DFT results

formula	space group	theory	heat capacity at constant pressure at 300 K by a learned potential [J/(mol K)]
Be3B2N	P-6m2, #187	a learned potential, quasi-harmonic to first order, at constant pressure, on a structure that the potential relaxed and DFT didn't	83.4
Na3TbCd2Pb2	Fmm2	a learned potential, quasi-harmonic to first order, at constant pressure, on a structure that the potential relaxed and DFT didn't	202.4